Simulation summary

r²SCAN+U predicts that V5Cr3O16 (space group P1) has a volume of 10.0 Å³/atom.